According to r2SCAN shifted to the HSE06 gap, Pb2Al2Si2O9 [Pbcn] has a refractive index at 589 nm (along a) of 1.96, a refractive index at 589 nm (along b) of 1.97 and a refractive index at 589 nm (along c) of 1.97.
According to r2SCAN+rVV10 shifted to the HSE06 gap, strontium bismuth phosphide (Sr3BiP) [P2_1/c] has a refractive index at 589 nm (at 17° from c) of 3.26, a refractive index at 589 nm (along b) of 3.16 and a refractive index at 589 nm (at 26° from a) of 3.72.
According to r2SCAN shifted to the HSE06 gap, CsRa2BiO5 [Immm] has a refractive index at 589 nm (along a) of 2.08, a refractive index at 589 nm (along b) of 2.09 and a refractive index at 589 nm (along c) of 2.16.
According to r2SCAN+U shifted to the HSE06 gap, Sr2Cu2FeAlO7 [Ima2] has a refractive index at 589 nm (along a) of 1.94, a refractive index at 589 nm (along b) of 2.27 and a refractive index at 589 nm (along c) of 2.27.
Experiment gives Zn2SiO4 (R-3) a refractive index of 1.69 (willemite, single crystal, at 589 nm, in the basal plane) and a refractive index of 1.719 (willemite, single crystal, at 589 nm, along c). According to r2SCAN shifted to the HSE06 gap, Zn2SiO4 [R-3] has a refractive index at 589 nm (across c) of 1.68 and a refractive index at 589 nm (along c) of 1.70.
At the r2SCAN+rVV10 shifted to the HSE06 gap level, CsBaTaS4 [P21/m] shows a refractive index at 589 nm (nearly perpendicular to the ab plane) of 2.18, a refractive index at 589 nm (along b) of 2.21 and a refractive index at 589 nm (at 7° from a) of 2.24.
According to r2SCAN+rVV10 shifted to the HSE06 gap, LuOBr [P4/nmm] has a refractive index at 589 nm (across c) of 2.09 and a refractive index at 589 nm (along c) of 1.98.
According to r2SCAN shifted to the HSE06 gap, Li2AsHS4 [Pmn2_1] has a refractive index at 589 nm (along a) of 2.15, a refractive index at 589 nm (along b) of 2.16 and a refractive index at 589 nm (along c) of 2.15.
At the r2SCAN shifted to the HSE06 gap level, cesium rubidium vanadium oxide (Cs3RbV2O7) [C2/m] shows a refractive index at 589 nm (at 40° from c) of 1.75, a refractive index at 589 nm (along b) of 1.84 and a refractive index at 589 nm (at 27° from a) of 1.85.
At the r2SCAN shifted to the HSE06 gap level, Sc4Ti3O12 [P1] shows a refractive index at 589 nm (at 41° from c) of 2.22, a refractive index at 589 nm (at 35° from b) of 2.26 and a refractive index at 589 nm (at 49° from a) of 2.30.
According to r2SCAN+rVV10 shifted to the HSE06 gap, AuAsO2 [C2] has a refractive index at 589 nm (along b) of 2.08, a refractive index at 589 nm (nearly perpendicular to the bc plane) of 2.38 and a refractive index at 589 nm (at 6° from c) of 3.08.
In experiments on NH4La(SO4)2 (phase not stated), the refractive index is 1.655 (least principal value). According to r2SCAN shifted to the HSE06 gap, NH4La(SO4)2 [P2_1/m] has a refractive index at 589 nm (at 14° from a) of 1.61, a refractive index at 589 nm (along b) of 1.61 and a refractive index at 589 nm (at 22° from c) of 1.62.
According to r2SCAN+rVV10 shifted to the HSE06 gap, Ga2Te2BrCl [Cm] has a refractive index at 589 nm (at 41° from c) of 2.36, a refractive index at 589 nm (at 44° from a) of 2.49 and a refractive index at 589 nm (along b) of 2.79.
According to r2SCAN+U shifted to the HSE06 gap, Zn3Fe9(PO4)8 [P-1] has a refractive index at 589 nm (at 41° from a) of 1.73, a refractive index at 589 nm (at 4° from b) of 1.77 and a refractive index at 589 nm (at 40° from c) of 1.77.
According to r2SCAN shifted to the HSE06 gap, AgAl2O2(PO4) [C2/c] has a refractive index at 589 nm (at 5° from a) of 1.66, a refractive index at 589 nm (along b) of 1.67 and a refractive index at 589 nm (nearly perpendicular to the ab plane) of 1.69.
At the r2SCAN+rVV10 shifted to the HSE06 gap level, C15H14BrCuN3O2 [P-1] shows a refractive index at 589 nm (at 33° from a) of 1.62, a refractive index at 589 nm (at 32° from b) of 1.73 and a refractive index at 589 nm (at 26° from c) of 1.88.